We ran r2SCAN on MgCu2-type DyAl₂ and found that its superconducting gap without 4f moments is 0.20 meV, its gap spread without 4f moments is 23 %, its London penetration depth without 4f moments is 66 nm, its coherence length without 4f moments is 260 nm, its Sommerfeld coefficient with phonon enhancement is 7.6 mJ/(K² mol of formula units) and its states of both spins at Fermi level is 0.72 per eV per atom.